First-principles data

formula, space group, case, method, surface energy [J/m²]
Mg5Nb4O15, P1, (001) surface, r2SCAN meta-GGA, 0.91
(102)-oriented PrTa3O9 surface, P21/m, -, r2SCAN meta-GGA, 1.05